[DFT-PBEsol] InGa₃P₃As [R3m, rhombohedral]: unit-cell volume (hexagonal axes, 24 atoms) = 528.8 Å³, volume per atom = 22.03 Å³
[DFT-PBEsol] ordered Ga₀.₅Al₀.₅N [P3m1, trigonal]: unit cell volume = 43.77 Å³, number of atoms in the cell = 4, volume per atom = 10.94 Å³
[optB86b-vdW] cubic perovskite SrHfO₃: cell volume (5 atoms) = 69.64 Å³
[rev-vdW-DF2] WReTe₄ [Cm, monoclinic]: unit-cell volume = 311.2 Å³, number of atoms in the cell = 12
[DFT-PBEsol] In₂SnTe [I-42d, tetragonal]: unit cell volume (Z = 4) = 573.7 Å³, volume per atom = 35.86 Å³
[DFT-PBE] TmNbO4 [C2/c]: cell volume V = 292.8 Å³, number of atoms in the cell = 24, volume per atom = 12.20 Å³
[MACE-MPA-0 (machine-learned potential)] ZrHfO₄ [P-4m2, tetragonal]: unit cell volume = 69.21 Å³, number of formula units Z = 1
[DFT-r2SCAN] MnCo2As [I-4]: cell volume = 411.5 Å³, number of formula units Z = 8
[DFT-PBEsol] FeIrCo₄ [Pmmm, orthorhombic] (remark: not the ground state): unit cell volume = 66.97 Å³, number of atoms in the cell = 6
[PET-OMAD-S (machine-learned potential)] D023 Pd₃In: unit cell volume (Z = 4) = 250.0 Å³
[DFT-r2SCAN] MnNiCuGe [F-43m, cubic]: conventional cell volume = 199.8 Å³, number of formula units Z = 4
[PET-OMAD-S (machine-learned potential)] Cu₃VSe₄ [I-42m, tetragonal]: conventional cell volume = 323.3 Å³, number of atoms in the cell = 16
[DFT (LDA)] LiBr₂F [P4/mmm, tetragonal]: volume of the conventional unit cell (Z = 1) = 80.57 Å³
[DFT-PBEsol] In₃GaAs₂Sb₂ [Amm2, orthorhombic]: cell volume V (16 atoms) = 478.5 Å³
[DFT-HSE06] HgBe₃S₂Se₂ [Cmm2, orthorhombic]: unit cell volume = 293.3 Å³, number of atoms in the cell = 16
[DFT-r2SCAN] Cd2Si2SbPAs2 [C2]: cell volume V = 395.1 Å³, number of formula units Z = 2
[DFT-PBE] Y₂OTe₂ [P-6m2, hexagonal]: unit cell volume = 139.5 Å³, number of atoms in the cell = 5
[DFT-PBEsol] RhNi₄ [Immm, orthorhombic]: cell volume = 111.4 Å³, number of formula units Z = 2
[DFT-HSE06] Fe₂VO₅ [Cc, monoclinic]: cell volume V = 327.7 Å³, number of atoms in the cell = 32
[DFT-PBEsol] AcCuSi₃ [I4mm, tetragonal]: volume of the unit cell (10 atoms) = 182.3 Å³
[optB88-vdW] WSbAsSe₂ [P312, trigonal]: unit cell volume = 1577 Å³, number of formula units Z = 12
[DFT-r2SCAN] RbNaZn₂P₂ [P-3m1, trigonal]: volume of the unit cell (6 atoms) = 136.7 Å³
[PET-MAD-S 1.6+D3(BJ) (machine-learned potential)] InAl₅As₆ [P3m1, trigonal]: cell volume (12 atoms) = 281.5 Å³
[DFT-r2SCAN] Fe₃Cu₂ZnAl₄ [Pmmm, orthorhombic]: unit cell volume = 123.4 Å³, number of atoms in the cell = 10, volume per atom = 12.34 Å³
[r²SCAN+rVV10] orthorhombic Sb₂Se₃ [Pnma, orthorhombic]: unit-cell volume = 555.4 Å³, number of atoms in the cell = 20
[AM05] RbCuC₂ [P4₂/mmc, tetragonal]: unit cell volume (8 atoms) = 204.6 Å³
[PET-MAD-S 1.6 (machine-learned potential)] BaAu3Bi3 [P63/m]: volume of the conventional unit cell = 401.6 Å³, number of atoms in the cell = 14
[DFT-r2SCAN] Tl₂SrAs₂O₇ [R-3m, rhombohedral]: conventional cell volume (hexagonal axes, Z = 3) = 727.2 Å³, volume per atom = 20.20 Å³
[SevenNet-l3i5 (machine-learned potential)] LaCuAg₃Si₂ [Amm2, orthorhombic]: cell volume (14 atoms) = 260.8 Å³
[PBEsol+D3] K3Ag2AuAs2 [C2/m]: conventional cell volume (Z = 2) = 408.3 Å³
[DFT-r2SCAN] SrCaLa [P-3m1, trigonal]: cell volume V = 546.6 Å³, number of formula units Z = 4, volume per atom = 45.55 Å³
[DFT-r2SCAN] V2Ru [P-3m1]: unit-cell volume (Z = 2) = 79.13 Å³